Compound  Symmetry  Case  Method  Remark  Highest Γ-point phonon frequency [cm⁻¹]
CmPt$_2$  Fd$\bar{3}$m  P = 12 GPa  DFT (PBEsol)  without LO-TO splitting  263